YNi$_{5}$B$_{2}$ (space group Immm, #71) by r2SCAN, quasi-harmonic to first order, at constant pressure, with the electrons' part, if any → heat capacity at constant pressure at 300 K (r2SCAN) 177.6 J/(mol K)
Rb$_{2}$CuBr$_{3}$Cl (space group Amm2, #38) by PBEsol+DMFT (remark: not the ground state) → electronic heat capacity coefficient 12.117 mJ/(mol K²)
Ca$_{3}$EuBr$_{8}$ (space group R-3m, #166) by r2SCAN+rVV10 → C$_{V}$ at 50 K 143 J/(mol K), C$_{V}$ at 100 K 233 J/(mol K), C$_{V}$ at 200 K 280 J/(mol K), C$_{V}$ at 298 K 289 J/(mol K), C$_{V}$ at 600 K 296 J/(mol K), C$_{V}$ at 1000 K 299 J/(mol K)
LaCrC$_{2}$ (space group Amm2, #38), at 8 gigapascals by PBEsol+DMFT → electronic heat capacity coefficient 14.908 mJ/(mol K²)